Computed values

Calculations on NbO2 (No. 5) (at 600 K) with DFT-r2SCAN (remark: metallic, and in good metals electrons carry most of the heat; the lattice part leaves out scattering by electrons, so may be too high) yield a κ_ph ∥ a of 3.1 W/m·K, a phonon thermal conductivity along b of 3.3 W/m·K and a κ_L,c of 2.6 W/m·K.
Calculations on cubic NaCl (100) on tetragonal PbClF (001), coincidence cell 2 with r2SCAN+rVV10 yield an ideal work of separation of 0.179 J m-2, a shortest nearest-neighbor distance across the interface of 3.09 Å and an interfacial dipole energy of -0.0362 eV.
Calculations on Ga2Sn2Bi (No. 127) with r2SCAN+rVV10 yield a σ_abs/V for a small spherical nanoparticle in water at λ = 400–700 nm of 5.0 μm²/μm³ and a σ_abs/V for a small spherical nanoparticle in water at λ = 700–1350 nm of 1.0 μm²/μm³.
With DFT-r2SCAN, we obtain for LaPd5As2 (No. 71) a lightness (L*) of 74, an a* (CIELAB colour) of -1, a yellowness (b*) of 3 and a C*_ab of 3.
With r2SCAN+rVV10, we obtain for Ba2Ca3Bi4 (No. 14) an energy above the hull (EAH) of 0.0 meV atom⁻¹, an energy of cohesion of 3.49 eV atom⁻¹, a calculated density of 6.38 g/cc and a formation energy per atom including spin-orbit coupling of -1.110 eV atom⁻¹.
With r2SCAN+D3(BJ), we obtain for C3H9BrSn (No. 11) a calculated density of 2.377 g/cc, an average distance from each atom to its closest neighbor of 1.270 Å, a unit cell dimension a of 6.274 Å, a lattice parameter b of 7.931 Å, a c-axis lattice parameter of 6.844 Å and a β angle of the conventional unit cell of 90.76 deg.
Calculations on CsAs4O6I (No. 191) with r2SCAN+rVV10 yield an effective hole mass parallel to the ab plane of 0.66 m_0.
With r2SCAN+U, we obtain for Ni4Ta2O9 (No. 165) (at 600 K) a cubic anharmonicity of the forces at classical thermal amplitudes as a percentage of the harmonic term of 23, a four-phonon share of heat-carrying phonon scattering in per cent of 8 and a percentage of κ_lat carried by phonon coherences of 16.
With DFT-r2SCAN, we obtain for NaRa2PuO6 (No. 225) an energy above the hull (EAH) of 0.0 meV atom⁻¹, an energy of cohesion of 5.17 eV atom⁻¹, a calculated density of 8.35 g/cc and a formation energy per atom including spin-orbit coupling of -2.811 eV atom⁻¹.
With r2SCAN+rVV10, we obtain for La8As4P3S (R-3m) a shortest La–P distance of 3.02 Å, a shortest La–As distance of 3.04 Å and a shortest La–S distance of 3.05 Å.
With DFT-r2SCAN, we obtain for NaPd3Sn2 (No. 183) a calculated band gap of 0.00 eV.
Calculations on AgHfO(AsO4) (No. 15) with DFT-r2SCAN yield a heat of formation of -2.06 eV atom⁻¹.
Calculations on a Cd_{W} center in δ-WC (1 in 18) with DFT-r2SCAN yield a ΔE_sub of 6.09 eV.
Calculations on Hf2MnSi2 (No. 127) with DFT-r2SCAN yield a worst-axis ρ_0λ of 27.6 ×10⁻¹⁶ Ω m² and a charge-current spin polarization P_j of -14 %.
With r2SCAN+rVV10, we obtain for K2Pa2Te5 (Cmce) a Bader partial charge averaged over K sites of 0.80 e, a Bader partial charge averaged over Pa sites of 1.81 e and a Bader partial charge averaged over Te sites of -1.04 e.
Calculations on a Li_{Hf}^0 center in Cs2Li2HfSe4 (No. 21) (36-atom cell) with TM yield a cell spin magnetic moment of 1 μB and a largest local magnetic moment (spin contribution) of 0.407 μB.
With r2SCAN+rVV10 shifted to the HSE06 gap, we obtain for Rb4Cl3F (No. 65) an absorption threshold for vertical transitions at α = 1 μm⁻¹ of 6.25 eV, a calculated energy difference ΔE (absorption onset minus band gap) of 0.14 eV, an absorption threshold for vertical transitions at α = 10 μm⁻¹ of 7.34 eV, a direct absorption coefficient at 589 nm of 0.00 per μm and a limiting efficiency of a 0.5-micrometre-thick solar cell based on the direct absorption spectrum of 0.0 %.
Calculations on NbMoW6 (No. 59) (2 + 2 superlattice) with DFT-HSE06 yield a calculated band gap of 0.00 eV.
With DFT-r2SCAN, we obtain for Zr3Cu4Si2 (No. 189) an ε_2^inter(0.5 eV) of 41, an ε_2^inter(0.75 eV) of 28, an ε_2^inter(1 eV) of 26, an ε_2^inter(1.25 eV) of 24, an ε_2^inter(1.5 eV) of 24 and an ε_2^inter(2 eV) of 23.
With r2SCAN+rVV10 with HSE06 band edges, we obtain for a N_{Te} center in Ag2SnTe2S (No. 36) (in the growth that favours it most) a defect formation energy at mid-gap of 3.68 eV.
With DFT-r2SCAN, we obtain for YPt6Sb (No. 123) a shear modulus G of 52.4 GPa, a Young's modulus of 144 GPa, a Poisson ratio of 0.38, a calculated density of 17 g/cc, a bulk modulus of 198 GPa and a universal anisotropy index A^U of 0.73.
With r2SCAN+rVV10, we obtain for KAm2Br6 (P-31m) a DOS at the Fermi level (SOC included) of 1.53 per eV per atom.
With r2SCAN+U+rVV10, we obtain for Ca2NiTeO6 (No. 14) a largest atomic magnetic moment of 1.71 μB, a saturation magnetization of 0.00 T and an energetic preference for ferromagnetism over the lowest-lying alternative ordering of -6 meV per magnetic atom.
With r2SCAN+U, we obtain for CsIn2MoF8 (No. 2) a Bader partial charge averaged over Cs sites of 0.95 e, a Bader partial charge averaged over In sites of 1.52 e, a Bader partial charge averaged over Mo sites of 2.17 e and a Bader partial charge averaged over F sites of -0.77 e.